When WNb3S8 in #160 is calculated with r²SCAN+rVV10, the Nb-4d N(EF) per eV per Nb atom is 1.21, the W-5d N(EF) per eV per W atom is 0.12 and the S-3p N(EF) per eV per S atom is 0.13.
When Mn4LaAs12 in #204 is calculated with r²SCAN, the La-5d N(EF) per eV per La atom is 0.42, the La-4f N(EF) per eV per La atom is 0.12, the Mn-3d N(EF) per eV per Mn atom is 0.66, the As-4s N(EF) per eV per As atom is 0.039 and the As-4p N(EF) per eV per As atom is 0.24.
When Zn5Ni5Ca2 in #47 is calculated with r²SCAN, the Ca-3d N(EF) per eV per Ca atom is 0.29, the Ni-3d N(EF) per eV per Ni atom is 0.51 and the Zn-3d N(EF) per eV per Zn atom is 0.011.
When Sc2SnGe in P21/m is calculated with r²SCAN, the Sc-3d N(EF) per eV per Sc atom is 0.71, the Sn-5s N(EF) per eV per Sn atom is 0.005, the Sn-5p N(EF) per eV per Sn atom is 0.24, the Ge-4s N(EF) per eV per Ge atom is 0.005 and the Ge-4p N(EF) per eV per Ge atom is 0.15.
When Ni6Sn2Si in P-62m is calculated with r²SCAN, the Ni-3d N(EF) per eV per Ni atom is 0.25, the Sn-5s N(EF) per eV per Sn atom is 0.039, the Sn-5p N(EF) per eV per Sn atom is 0.19 and the Si-3p N(EF) per eV per Si atom is 0.15.
We ran r²SCAN+rVV10 on Ag6BaCl12 in #148 and found that its Ag-4d N(EF) per eV per Ag atom is 0.77, its Ba-5d N(EF) per eV per Ba atom is 0.041 and its Cl-3p N(EF) per eV per Cl atom is 0.62.
We ran r²SCAN on ScYAsSe in #160 and found that its Y-4d N(EF) per eV per Y atom is 1.23, its Sc-3d N(EF) per eV per Sc atom is 0.82, its As-4s N(EF) per eV per As atom is 0.004, its As-4p N(EF) per eV per As atom is 0.062 and its Se-4p N(EF) per eV per Se atom is 0.050.
When SrLa2Se3 in P-3m1 is calculated with r²SCAN+rVV10, the Sr-4d N(EF) per eV per Sr atom is 0.25, the La-5d N(EF) per eV per La atom is 0.74, the La-4f N(EF) per eV per La atom is 0.18 and the Se-4p N(EF) per eV per Se atom is 0.040.
We ran r²SCAN on YCrB4 in Pbam and found that its Y-4d N(EF) per eV per Y atom is 0.082, its Cr-3d N(EF) per eV per Cr atom is 0.096 and its B-2p N(EF) per eV per B atom is 0.011.
When InLaSr2O in #123 is calculated with r²SCAN+rVV10, the Sr-4d N(EF) per eV per Sr atom is 0.16, the La-5d N(EF) per eV per La atom is 0.29, the La-4f N(EF) per eV per La atom is 0.020, the In-5s N(EF) per eV per In atom is 0.001, the In-5p N(EF) per eV per In atom is 0.093 and the O-2p N(EF) per eV per O atom is 0.002.
We ran r²SCAN on VNi2Pd6 in C2/m and found that its V-3d N(EF) per eV per V atom is 1.24, its Ni-3d N(EF) per eV per Ni atom is 1.39 and its Pd-4d N(EF) per eV per Pd atom is 0.60.
When Sr2Ca4As3F2 in I4/mmm is calculated with r²SCAN, the Sr-4d N(EF) per eV per Sr atom is 0.35, the Ca-3d N(EF) per eV per Ca atom is 0.53, the As-4s N(EF) per eV per As atom is 0.003, the As-4p N(EF) per eV per As atom is 0.036 and the F-2p N(EF) per eV per F atom is 0.017.
When In2Sr6P in #14 is calculated with r²SCAN, the Sr-4d N(EF) per eV per Sr atom is 0.26, the In-5s N(EF) per eV per In atom is 0.015, the In-5p N(EF) per eV per In atom is 0.34 and the P-3p N(EF) per eV per P atom is 0.042.
When Ga2Ag9Ba3 in #71 is calculated with r²SCAN, the Ba-5d N(EF) per eV per Ba atom is 0.68, the Ag-4d N(EF) per eV per Ag atom is 0.044, the Ga-4s N(EF) per eV per Ga atom is 0.061 and the Ga-4p N(EF) per eV per Ga atom is 1.00.
We ran r²SCAN on In12Ag6Ba in #166 and found that its Ba-5d N(EF) per eV per Ba atom is 0.35, its Ag-4d N(EF) per eV per Ag atom is 0.059, its In-5s N(EF) per eV per In atom is 0.13 and its In-5p N(EF) per eV per In atom is 0.35.
When AlZrSc6 in #65 is calculated with r²SCAN, the Sc-3d N(EF) per eV per Sc atom is 0.88, the Zr-4d N(EF) per eV per Zr atom is 0.91 and the Al-3p N(EF) per eV per Al atom is 0.33.
We ran r²SCAN on La4InSi3 in Pmm2 and found that its La-5d N(EF) per eV per La atom is 0.68, its La-4f N(EF) per eV per La atom is 0.079, its In-5s N(EF) per eV per In atom is 0.014, its In-5p N(EF) per eV per In atom is 0.27 and its Si-3p N(EF) per eV per Si atom is 0.20.
We ran r²SCAN on InPtPd in #12 and found that its Pd-4d N(EF) per eV per Pd atom is 0.23, its Pt-5d N(EF) per eV per Pt atom is 0.26, its In-5s N(EF) per eV per In atom is 0.056 and its In-5p N(EF) per eV per In atom is 0.23.
When AlRh5Ti2 in #55 is calculated with r²SCAN, the Ti-3d N(EF) per eV per Ti atom is 0.31, the Rh-4d N(EF) per eV per Rh atom is 0.62 and the Al-3p N(EF) per eV per Al atom is 0.19.
We ran r²SCAN on Ag4SrP2 in #166 and found that its Sr-4d N(EF) per eV per Sr atom is 0.11, its Ag-4d N(EF) per eV per Ag atom is 0.014 and its P-3p N(EF) per eV per P atom is 0.099.
We ran r²SCAN on TiNb6Mn2 in C2/m and found that its Ti-3d N(EF) per eV per Ti atom is 1.20, its Nb-4d N(EF) per eV per Nb atom is 0.81 and its Mn-3d N(EF) per eV per Mn atom is 0.77.
When RhFeNb6 in #139 is calculated with r²SCAN, the Nb-4d N(EF) per eV per Nb atom is 0.75, the Fe-3d N(EF) per eV per Fe atom is 0.76 and the Rh-4d N(EF) per eV per Rh atom is 0.52.
We ran r²SCAN on AlZn3Au4 in #139 and found that its Au-5d N(EF) per eV per Au atom is 0.053, its Zn-3d N(EF) per eV per Zn atom is 0.005 and its Al-3p N(EF) per eV per Al atom is 0.28.
We ran r²SCAN on Ru5Sc6Ge in #71 and found that its Sc-3d N(EF) per eV per Sc atom is 0.21, its Ru-4d N(EF) per eV per Ru atom is 0.24, its Ge-4s N(EF) per eV per Ge atom is 0.042 and its Ge-4p N(EF) per eV per Ge atom is 0.29.